formula  symmetry  method  unit-cell volume [Å³]  number of formula units Z
Na2H2Te  C2/c  PBEsol  391.0  4